We ran GGA-PBEsol on CuZn4O5 [I-4m2] and found that its unit-cell volume (20 atoms) is 234.5 Å³.